Calculated properties

| Compound | Symmetry | Functional | Tuned fraction of short-range exact exchange [%] | WF spread Ω for the orbital used to tune the hybrid [Å²] |
|---|---|---|---|---|
| chalcopyrite CuGaSe₂ | - | an optimally tuned hybrid (PBE-based) | 25.8 | 4.00 |
| YHO | Pnma, No. 62 | an optimally tuned hybrid (PBE-based) | 37.8 | 1.61 |
| HfNF | P21/c | an optimally tuned hybrid (PBE-based) | 20.0 | 1.80 |